Crystal, Space group, Case, Method, Theoretical bandgap energy [eV]
monoclinic MgB2SeS3, #8, +1.5% isotropic strain within the (100) plane, HSE, 2.80